Calculated properties

r2SCAN+D3(BJ) run on rock-salt SrSe (space group Fm-3m) finished: volume of the unit cell = 242.6 Å³, number of formula units Z = 4, volume per atom = 30.32 Å³
r2SCAN+U run on Sr2FeAlO6 (space group Fm-3m) finished: volume of the unit cell = 432.4 Å³, number of formula units Z = 4
r2SCAN meta-GGA run on Na2 O12 Sb5 (space group R3, No. 146) finished: volume of the unit cell (hexagonal axes, Z = 3) = 775.2 Å³
DFT (PBE) run on As4 In6 N1 P1 (space group Pmm2, No. 25) finished: volume of the unit cell = 320.1 Å³, number of formula units Z = 1
DFT (PBE) run on Ge1 Ni1 Pt1 Si1 (space group Pm, No. 6) finished: volume of the unit cell (Z = 2) = 117.1 Å³
r2SCAN meta-GGA run on In1 Ni3 (space group I4/mmm, No. 139) finished: volume of the unit cell (8 atoms) = 101.1 Å³
DFT (PBEsol) run on In2Ga2As3Sb (space group Cm) finished: volume of the unit cell = 431.1 Å³, number of atoms in the cell = 16, volume per atom = 26.95 Å³
r2SCAN meta-GGA run on rutile WO2 (space group P4_2/mnm, No. 136) finished: volume of the unit cell (Z = 2) = 66.57 Å³
DFT (PBE) run on Ga5 In2 P7 (space group R3m, No. 160) finished: volume of the unit cell (hexagonal axes) = 959.4 Å³, number of formula units Z = 3, volume per atom = 22.84 Å³
DFT (PBEsol) run on Al2 S1 Si1 (space group I-42d, No. 122) finished: volume of the unit cell = 344.1 Å³, number of formula units Z = 4, volume per atom = 21.50 Å³
HSE06 hybrid DFT run on SnNi3 (space group I4/mmm) finished: volume of the unit cell = 200.5 Å³, number of formula units Z = 4
PET-OMAD-S (machine-learned potential) run on Ag1 Nb1 O3 (space group P4mm, No. 99) finished: volume of the unit cell (Z = 1) = 62.17 Å³